A15 Zr3Au
functional: GGA-PBEsol
lowest optical phonon at the zone centre (negative if imaginary): 88.84 cm⁻¹
mean linear thermal expansion coefficient at 300 K: 8.741 10⁻⁶/K
mean Grüneisen parameter at 300 K: 1.671
heat capacity at constant pressure at 300 K: 100.28 J/(mol K)
entropy at 298.15 K: 156.68 J/(mol K)

InAl4As3Bi2 [Imm2]
functional: PET-OMAD-S (machine-learned potential)
lowest optical phonon at the zone centre (negative if imaginary): 37.30 cm⁻¹
mean linear thermal expansion coefficient at 300 K: 1.862 10⁻⁶/K
mean Grüneisen parameter at 300 K: 0.210
heat capacity at constant pressure at 300 K: 230.2 J/(mol K)
entropy at 298.15 K: 360.9 J/(mol K)